[r2SCAN meta-GGA] Ba10Au5Al in Fmm2: E_form = -0.50 eV per atom
[r2SCAN+rVV10] Mg2GeSiN4 in Pc: shear modulus μ = 101 GPa, modulus of elasticity in tension = 255 GPa
[DD-RSH-CAM] carbon disulfide in P42/mnm: calculated min. direct gap = 5.197 eV
[r2SCAN meta-GGA] La4NS3 in I4/mmm: La–N nearest-neighbor distance = 2.53 Å, La–S nearest-neighbor distance = 2.86 Å
[r2SCAN meta-GGA] Li8ReO6 in R-3: conduction-band density-of-states effective mass = 8.0 mₑ, Nc at 300 K = 5.7e+20 cm^-3, energy difference from the first conduction band to the next with the same spin = 0.03 eV, hole eff. mass = 7.0 mₑ, valence-band density-of-states effective mass = 8.2 mₑ, NV (300 K) = 5.9e+20 cm^-3
[r2SCAN with HSE06 band edges] orthorhombic Ba2SiO4 in Pnma, O vacancy, site 4c at 0.49 0.25 0.58 (remark: further charges may be stable; From another starting structure this defect rearranged the whole cell, so a lower form exists, its energies are upper limits, and its levels may be wrong): zero-phonon line for hole capture in charge state 0 = 3.26 eV, Franck–Condon shift for hole capture at charge 0 = 1.22 eV, mean phonon energy of the q → q + 1 hole-capture transition with q = 0 = 64 meV, lower bound on the electron–phonon coupling strength (Huang–Rhys S) for hole capture at defect charge 0 = 19.0, classical activation barrier to radiationless hole capture at a centre of charge 0 = 0.85 eV, PL peak position for radiative hole capture by the 0 charge state = 2.04 eV
[rVV10] InSbSSe2 in P3m1: E_form = -0.42 eV per atom
[r2SCAN meta-GGA] AgCo4Se8 in F-43m: volume per atom = 19.6 Å³/atom
[r2SCAN meta-GGA] Rh3Pt5 in P4/mmm: abs. cross section per particle volume (small sphere in water, 400–700 nm) = 9.2 μm²/μm³, abs. cross section per particle volume (small sphere in water, 700–1350 nm) = 1.7 μm²/μm³
[r2SCAN meta-GGA] Li6Br2I3Cl in P1: ε∞ (isotropic average) = 2.855, long-wavelength index of refraction (isotropic average) = 1.690
[r2SCAN meta-GGA] SrPdIn2 (112) surface in Cmcm: work function φ = 3.55 eV
[PBEsol+DMFT] ScV2Ga4 in I4/mmm: largest long-lived d-shell local moment in the paramagnetic state = 0.301 μB, maximum equal-time d-shell moment = 1.923 μB, quasiparticle mass enhancement 1/Z = 1.285
[r2SCAN meta-GGA] Fe2Pt9In in P4/mmm: iron 3d occupation number per atom = 6.3, DOS-weighted average of E − EF over occupied Fe 3d states = -4.18 eV, platinum 5d occupation number per atom = 9.0, DOS-weighted average of E − EF over occupied Pt 5d states = -3.48 eV, indium 5s occupation number per atom = 1.2, DOS-weighted average of E − EF over occupied In 5s states = -6.47 eV
[r2SCAN + SOC] hafnium disulfide in P63/mmc (remark: The undoped crystal's own electrons and holes change the coefficient by 10 μV/K or more up to 10¹⁸ per cm³ at 900 K, and the second set's often at heavier doping and lower temperature too. Those values hang on the gap, and on giving electrons and holes the same relaxation time. r2SCAN usually makes a gap too narrow. HSE06 gives these bands a gap of 1.82 eV): intrinsic carrier density at 900 K = 6.6e+16 cm^-3
[r2SCAN meta-GGA] Sc3PdAu2In3 in P-62m: Sc RMS displacement per axis at 298 K = 0.092 Å, Pd RMS displacement per axis at 298 K = 0.092 Å, Au RMS displacement per axis at 298 K = 0.097 Å, In RMS displacement per axis at 298 K = 0.087 Å
[HSE06 hybrid DFT] CaBiCuS3 (001) surface in P21/m, outermost layer S, subsurface S and Bi, from the bulk band edges: VBM depth below vacuum = 5.41 eV